First-principles data

compound & space group & system & functional & remark & result & experiment \\
\hline
4H-silicon carbide & #186 & Sc substituting for C, 2b position, fractional coordinates 1/3, 2/3, 0.44 & HSE06 & further charges may be stable & (−1/0) level relative to the valence band maximum 2.94 eV; (−1/0) level's depth below the conduction band minimum 0.20 eV & SiC (6H, P63mc): defect level above the valence band = 0.24 eV (for Sc, acceptor), defect level above the valence band = 0.55 eV (for Sc, acceptor, thermal ionisation energy, one of two values, Hall or admittance spectroscopy) \\
C$_{17}$H$_{16}$N$_{2}$ & #2 & O substituting for N, lattice site 2i, frac. coords [0.17, 0.87, 0.19] & DD-RSH-CAM & - & (0/+1) level relative to the valence band maximum 1.76 eV; (0/+1) level's depth below the conduction band minimum 3.58 eV; (−1/0) level relative to the valence band maximum 4.61 eV; (−1/0) level's depth below the conduction band minimum 0.73 eV & - \\
VO(PO4) & P4/n & interstitial O & r2SCAN+rVV10 with HSE06 band edges & further charges may be stable & (0/+2) level relative to the valence band maximum 1.36 eV; (0/+2) level's depth below the conduction band minimum 1.74 eV & - \\
Ag$_{2}$CdSiTe$_{2}$Se$_{2}$ & #5 & P substituting for Si & HSE06 & further charges may be stable & (−1/+1) level relative to the valence band maximum 0.99 eV; (−1/+1) level's depth below the conduction band minimum 0.34 eV & - \\
Hf$_{3}$SnO$_{8}$ & #3 & F substituting for O, on the 2e position, fractional coordinates 0.28, 0.21, 0.82 & HSE06 & - & (−1/+1) level relative to the valence band maximum 4.34 eV; (−1/+1) level's depth below the conduction band minimum 1.17 eV & - \\
Cu2ZnSiTe2S2 & C2 & N on Te's site & HSE06 & - & (−1/0) level relative to the valence band maximum 0.08 eV; (−1/0) level's depth below the conduction band minimum 1.70 eV & - \\
theta-alumina & - & N-Hf pair (N$_\text{O}$–Hf$_\text{Al}$) & HSE06 & the host may rearrange around Hf_Al–N_O(+3) & (+2/+3) level relative to the valence band maximum 0.07 eV; (+2/+3) level's depth below the conduction band minimum 6.50 eV & - \\
ZnRh$_{2}$Se$_{4}$ & #227 & Rh self-interstitial & HSE06 & - & (+1/+2) level relative to the valence band maximum 0.17 eV; (+1/+2) level's depth below the conduction band minimum 1.16 eV; (0/+1) level relative to the valence band maximum 0.78 eV; (0/+1) level's depth below the conduction band minimum 0.55 eV & - \\
β-dicalcium silicate & - & Al substituting for Si & r2SCAN with HSE06 band edges & - & (−1/0) level relative to the valence band maximum 1.46 eV; (−1/0) level's depth below the conduction band minimum 5.19 eV & - \\
m-hafnium oxide & - & Si-N pair (Si$_\text{Hf}$–N$_\text{O}$) & HSE06 & some electrons of N_O–Si_Hf(-2) may be the host's own & (−2/−1) level relative to the valence band maximum 5.44 eV; (−2/−1) level's depth below the conduction band minimum 0.24 eV & - \\
TiSnO$_{4}$ & #109 & H interstitial & HSE06 & further charges may be stable & (0/+1) level relative to the valence band maximum 3.17 eV; (0/+1) level's depth below the conduction band minimum 0.27 eV & - \\
Na$_{2}$HfSi$_{2}$O$_{7}$ & #2 & Dy substituting for Na, lattice site 2i, frac. coords [0.26, 0.15, 0.51] & HSE06 & further charges may be stable; 4f levels left out & (0/+2) level relative to the valence band maximum 5.60 eV; (0/+2) level's depth below the conduction band minimum 0.88 eV & - \\
AgBiSCl$_{2}$ & #63 & Sr substituting for Ag & HSE06 & - & (0/+1) level relative to the valence band maximum 1.96 eV; (0/+1) level's depth below the conduction band minimum 0.00 eV & - \\
PbTeO3 & P41 & interstitial Pb & DD-RSH-CAM & - & (−2/−1) level relative to the valence band maximum 3.97 eV; (−2/−1) level's depth below the conduction band minimum 0.62 eV & - \\
silver monofluorophosphate & #15 & Ag self-interstitial & r2SCAN with HSE06 band edges & further charges may be stable & (−1/+1) level relative to the valence band maximum 2.04 eV & - \\
CuGa$_{2}$AsTe$_{2}$ & #119 & Mg substituting for Cu & HSE06 & - & (0/+1) level relative to the valence band maximum 0.94 eV; (0/+1) level's depth below the conduction band minimum 0.00 eV & - \\
MgCdTeSe & R3m & Co on Mg's site & HSE06 & - & (−1/0) level relative to the valence band maximum 1.69 eV; (−1/0) level's depth below the conduction band minimum 0.14 eV & - \\
BaSiN$_{2}$ & #64 & Si self-interstitial & DD-RSH-CAM & further charges may be stable & (0/+1) level relative to the valence band maximum 2.94 eV; (0/+1) level's depth below the conduction band minimum 1.86 eV & - \\
TaRuSb & #216 & missing Ta atom & r2SCAN with HSE06 band edges & - & (−3/−2) level relative to the valence band maximum 0.89 eV; (−3/−2) level's depth below the conduction band minimum 0.41 eV & - \\
Cu$_{2}$HgSiTe$_{3}$S & #8 & missing Cu atom & HSE06 & - & (−1/0) level relative to the valence band maximum 0.02 eV; (−1/0) level's depth below the conduction band minimum 0.77 eV & - \\
silicon & - & H-Bi pair (H$_\text{i}$–Bi$_\text{Si}$) & HSE06 & at or just beyond a band edge in HSE06 & (0/+2) level relative to the valence band maximum -0.07 eV; (0/+2) level's depth below the conduction band minimum 1.21 eV & - \\
normal spinel magnesium aluminate & - & missing Al atom & HSE06 & - & (−3/−2) level relative to the valence band maximum 2.61 eV; (−3/−2) level's depth below the conduction band minimum 4.57 eV & - \\
chalcopyrite BeSiAs2 & I-42d & Si vacancy & r2SCAN with HSE06 band edges & further charges may be stable & (+1/+2) level relative to the valence band maximum 0.04 eV; (+1/+2) level's depth below the conduction band minimum 1.62 eV; (0/+1) level relative to the valence band maximum 0.47 eV; (0/+1) level's depth below the conduction band minimum 1.19 eV; (−2/0) level relative to the valence band maximum 1.26 eV; (−2/0) level's depth below the conduction band minimum 0.40 eV & - \\
barium zirconate & #140 & Zr self-interstitial & DD-RSH-CAM & further charges may be stable & (−1/0) level relative to the valence band maximum 5.16 eV; (−1/0) level's depth below the conduction band minimum 0.66 eV; (−2/−1) level relative to the valence band maximum 5.49 eV; (−2/−1) level's depth below the conduction band minimum 0.33 eV & - \\